Computed values

| crystal | space group | method | result |
|---|---|---|---|
| LiBC4As4 | #215 | r2SCAN meta-GGA | volume of the conventional unit cell (10 atoms) 305.4 Å³ |
| Ge2Si17 | #146 | HSE06 hybrid DFT | unit cell volume (hexagonal axes, Z = 6) 2322 Å³; volume per atom 20.37 Å³ |
| ordered Zr0.25Ti0.75S2 | #8 | SevenNet-0+D3(BJ) (machine-learned potential) | unit cell volume (24 atoms) 473.0 Å³; volume per atom 19.71 Å³ |
| FePO4 | I-43d | r²SCAN+U | unit cell volume (Z = 12) 1190 Å³; volume per atom 16.53 Å³ |
| scandium zirconium nitride (Sc5Zr3N8) | #166 | r²SCAN+rVV10 | volume of the conventional unit cell (hexagonal axes, Z = 3) 554.4 Å³ |
| CdBrCl | #10 | r²SCAN+rVV10 | unit cell volume (Z = 2) 160.8 Å³ |
| In2AlGaTe4 | Cm | PET-MAD-S 1.6 (machine-learned potential) | cell volume 521.9 Å³; number of formula units Z 2 |
| Cu5Au6Sb | P2/m | r2SCAN meta-GGA | cell volume V 188.3 Å³; number of formula units Z 1 |